DFT results

Na8As2Po [Immm]
functional: r2SCAN+rVV10 shifted to the HSE06 gap
calculated absorption edge offset above E_g: 0.25 eV
photon energy at which the direct absorption coefficient reaches 10 μm⁻¹: 2.35 eV
optical absorption coefficient for vertical transitions at a wavelength of 589 nm: 7.4 per μm
limiting efficiency of a 0.5-micrometre-thick solar cell based on the direct absorption spectrum: 19.1 %

intermetallic Ba3InBi3 [P63/m]
functional: r2SCAN+rVV10 shifted to the HSE06 gap
calculated absorption edge offset above E_g: 0.40 eV
photon energy at which the direct absorption coefficient reaches 10 μm⁻¹: 1.55 eV
optical absorption coefficient for vertical transitions at a wavelength of 589 nm: 20 per μm
limiting efficiency of a 0.5-micrometre-thick solar cell based on the direct absorption spectrum: 21.1 %

In3O4F [Cc]
functional: r2SCAN shifted to the HSE06 gap
calculated absorption edge offset above E_g: 0.27 eV
photon energy at which the direct absorption coefficient reaches 10 μm⁻¹: 4.21 eV
optical absorption coefficient for vertical transitions at a wavelength of 589 nm: 0.00 per μm
limiting efficiency of a 0.5-micrometre-thick solar cell based on the direct absorption spectrum: 4.5 %

lithium neptunium molybdenum oxide LiNpMo2O8 [C2]
functional: r2SCAN shifted to the HSE06 gap
calculated absorption edge offset above E_g: 0.05 eV
photon energy at which the direct absorption coefficient reaches 10 μm⁻¹: 1.81 eV
optical absorption coefficient for vertical transitions at a wavelength of 589 nm: 15 per μm
limiting efficiency of a 0.5-micrometre-thick solar cell based on the direct absorption spectrum: 27.8 %

strontium lutetium copper telluride SrLuCuTe3 [Cmcm]
functional: r2SCAN+rVV10 shifted to the HSE06 gap
calculated absorption edge offset above E_g: 0.74 eV
photon energy at which the direct absorption coefficient reaches 10 μm⁻¹: 2.99 eV
optical absorption coefficient for vertical transitions at a wavelength of 589 nm: 1.6 per μm
limiting efficiency of a 0.5-micrometre-thick solar cell based on the direct absorption spectrum: 16.3 %

Tl2AcBiS4 [P2/m]
functional: r2SCAN+rVV10 shifted to the HSE06 gap
calculated absorption edge offset above E_g: 0.60 eV
photon energy at which the direct absorption coefficient reaches 10 μm⁻¹: 2.59 eV
optical absorption coefficient for vertical transitions at a wavelength of 589 nm: 2.4 per μm
limiting efficiency of a 0.5-micrometre-thick solar cell based on the direct absorption spectrum: 17.3 %

rubidium chromium plutonium selenide Rb3Cr2PuSe6 [C2/m]
functional: r2SCAN+rVV10 shifted to the HSE06 gap
calculated absorption edge offset above E_g: 0.48 eV
photon energy at which the direct absorption coefficient reaches 10 μm⁻¹: 2.13 eV
optical absorption coefficient for vertical transitions at a wavelength of 589 nm: 9.9 per μm
limiting efficiency of a 0.5-micrometre-thick solar cell based on the direct absorption spectrum: 17.9 %

RbDy2CuSe4 [Cmcm]
functional: r2SCAN+rVV10 shifted to the HSE06 gap
remark: 4f levels left out
calculated absorption edge offset above E_g: 0.42 eV
photon energy at which the direct absorption coefficient reaches 10 μm⁻¹: 3.41 eV
optical absorption coefficient for vertical transitions at a wavelength of 589 nm: 1.1 per μm
limiting efficiency of a 0.5-micrometre-thick solar cell based on the direct absorption spectrum: 12.7 %

GaSbO3 [Pcca]
functional: r2SCAN shifted to the HSE06 gap
calculated absorption edge offset above E_g: 0.68 eV
photon energy at which the direct absorption coefficient reaches 10 μm⁻¹: 4.37 eV
optical absorption coefficient for vertical transitions at a wavelength of 589 nm: 0.00 per μm
limiting efficiency of a 0.5-micrometre-thick solar cell based on the direct absorption spectrum: 1.6 %

Li2Ag3OsO6 [C2/m]
functional: r2SCAN shifted to the HSE06 gap
calculated absorption edge offset above E_g: 0.10 eV
photon energy at which the direct absorption coefficient reaches 10 μm⁻¹: 1.23 eV
optical absorption coefficient for vertical transitions at a wavelength of 589 nm: 35 per μm
limiting efficiency of a 0.5-micrometre-thick solar cell based on the direct absorption spectrum: 29.7 %

copper zinc aluminum telluride CuZn2AlTe4 [I-42m]
functional: r2SCAN+rVV10 shifted to the HSE06 gap
calculated absorption edge offset above E_g: 0.08 eV
photon energy at which the direct absorption coefficient reaches 10 μm⁻¹: 3.11 eV
optical absorption coefficient for vertical transitions at a wavelength of 589 nm: 0.00 per μm
limiting efficiency of a 0.5-micrometre-thick solar cell based on the direct absorption spectrum: 15.0 %

palladium uranium sulfide Pd2US4 [I41/a]
functional: r2SCAN shifted to the HSE06 gap
calculated absorption edge offset above E_g: 0.01 eV
photon energy at which the direct absorption coefficient reaches 10 μm⁻¹: 1.80 eV
optical absorption coefficient for vertical transitions at a wavelength of 589 nm: 6.4 per μm
limiting efficiency of a 0.5-micrometre-thick solar cell based on the direct absorption spectrum: 30.8 %